Calculated properties

When the (001) surface of Sc4HfN5 in I4/mmm is calculated with r²SCAN (remark: on the first side of (001), next to N and Sc), the barrier to splitting gaseous H2 in r2SCAN is 0.524 eV, the barrier to splitting adsorbed H2 in r2SCAN is 0.61 eV, the transition-state energy for splitting H2 in r2SCAN is 0.52 eV and the energy of H2's fragments side by side in r2SCAN is 0.41 eV.